Computed values

- monoclinic TaNiSe2 [#14]: r2SCAN+rVV10 energy above the hull (EAH) 75 meV/atom, crystal binding energy relative to isolated atoms 5.32 eV atom⁻¹, DOS(E_F) 0.26 per eV per atom, γ_band 2.48 mJ/(mol K²), mass per unit volume 8.56 g cm⁻³, formation energy with SOC -0.659 eV atom⁻¹
- BaY2ZnO5 [Pnma]: r2SCAN constant-volume heat capacity at 50 K 34.2 J/(mol K), constant-volume heat capacity at 100 K 89.1 J/(mol K), constant-volume heat capacity at 200 K 158.4 J/(mol K), constant-volume heat capacity at 298 K 188.1 J/(mol K), constant-volume heat capacity at 600 K 214.2 J/(mol K), constant-volume heat capacity at 1000 K 220.5 J/(mol K)
- orthorhombic Mn5Ru [#65]: r2SCAN energy above the hull (EAH) 9 meV/atom, crystal binding energy relative to isolated atoms 3.83 eV atom⁻¹, DOS(E_F) 0.54 per eV per atom, γ_band 7.68 mJ/(mol K²), mass per unit volume 7.34 g cm⁻³
- RbHSeO4 [P212121]: r2SCAN phonon entropy S_ph(50 K) 30.1 J/(mol K), phonon entropy S_ph(100 K) 69.3 J/(mol K), phonon entropy S_ph(200 K) 127.4 J/(mol K), phonon entropy S_ph(298 K) 170.8 J/(mol K), phonon entropy S_ph(600 K) 264.6 J/(mol K), phonon entropy S_ph(1000 K) 343.7 J/(mol K)
- tetragonal Fe2ScO [#141], at the lattice parameters of Fe2InO: PBEsol+DMFT electronic specific heat coefficient 77.20 mJ/(mol K²)
- cubic CsK4Ag3F12 [#204]: r2SCAN energy above the hull (EAH) 48 meV/atom, crystal binding energy relative to isolated atoms 3.32 eV atom⁻¹, DOS(E_F) 0.75 per eV per atom, γ_band 35.4 mJ/(mol K²), mass per unit volume 3.67 g cm⁻³
- orthorhombic La2GaP [#63]: r2SCAN, harmonic r2SCAN first phonon gap ω_top/ω_bottom (no gap = 1) 1.09, E_ZPE (r2SCAN) 24.9 meV/atom, harmonic vibrational entropy at 298 K from r2SCAN 156.0 J/(mol K)
- monoclinic BaMg3Ge2 [#12]: r2SCAN energy above the hull (EAH) 48 meV/atom, crystal binding energy relative to isolated atoms 2.95 eV atom⁻¹, DOS(E_F) 0.32 per eV per atom, γ_band 4.56 mJ/(mol K²), mass per unit volume 4.01 g cm⁻³
- tetragonal gallium(III) phosphide (GaP) [#136]: PET-OMAD-S (machine-learned potential) lowest optical phonon frequency at Γ (imaginary shown as negative) 30.93 cm^-1, directionally averaged linear coefficient of thermal expansion (CTE) at 300 K 7.378 ppm/K, mode-averaged Grüneisen parameter at T = 300 K 0.933, C_p at 300 K 44.34 J/(mol K), absolute entropy at 298.15 K 54.86 J/(mol K); vs observed: GaP (F-43m): Grüneisen parameter = 0.76 (high-temperature value, thermal expansion), heat capacity = 44.4 J/(mol K) (298 K); GaP (cubic, F-43m): linear thermal expansion coefficient = 4.7 10⁻⁶/K (single crystal, 300 K); GaP (sphalerite, F-43m): standard entropy = 12.9 cal/(mol K) (298 K, from cell with black phosphorus, emf)
- VSiGe [P3112]: PBEsol+DMFT electronic specific heat coefficient 7.221 mJ/(mol K²)
- zincblende magnesium selenide (MgSe): PBEsol directionally averaged linear coefficient of thermal expansion (CTE) at 300 K 4.745 ppm/K, mode-averaged Grüneisen parameter at T = 300 K 0.466, C_p at 300 K 46.08 J/(mol K), absolute entropy at 298.15 K 66.36 J/(mol K); vs observed: MgSe (phase not stated): standard entropy = 62.8 J/(mol K) (298 K); MgSe (rock salt, Fm-3m): heat capacity = 47.98 J/(mol K) (298 K)
- monoclinic K3U2HfS6 [#12]: r2SCAN energy above the hull (EAH) 30 meV/atom, crystal binding energy relative to isolated atoms 4.88 eV atom⁻¹, DOS(E_F) 0.35 per eV per atom, γ_band 9.7 mJ/(mol K²), mass per unit volume 5.28 g cm⁻³, formation energy with SOC -1.735 eV atom⁻¹
- monoclinic Ca2CuP2 [#12]: r2SCAN energy above the hull (EAH) 75 meV/atom, crystal binding energy relative to isolated atoms 4.00 eV atom⁻¹, DOS(E_F) 0.07 per eV per atom, γ_band 0.85 mJ/(mol K²), mass per unit volume 3.39 g cm⁻³
- rhombohedral SrCo3(CO3)4 [#146]: r2SCAN+U phonon entropy S_ph(50 K) 26 J/(mol K), phonon entropy S_ph(100 K) 94 J/(mol K), phonon entropy S_ph(200 K) 234 J/(mol K), phonon entropy S_ph(298 K) 348 J/(mol K), phonon entropy S_ph(600 K) 604 J/(mol K), phonon entropy S_ph(1000 K) 828 J/(mol K)
- amorphous W33Ni25P25B17: r2SCAN (remark: a learned potential made the glass) Fermi-level density of states 0.43 per eV per atom, Sommerfeld parameter γ without mass enhancement 1.2 ×10⁻⁴ k_B/K per atom
- ScZrSn2 [P2/c]: r2SCAN energy above the hull (EAH) 55 meV/atom, crystal binding energy relative to isolated atoms 4.65 eV atom⁻¹, DOS(E_F) 0.30 per eV per atom, γ_band 2.84 mJ/(mol K²), mass per unit volume 6.63 g cm⁻³, formation energy with SOC -0.593 eV atom⁻¹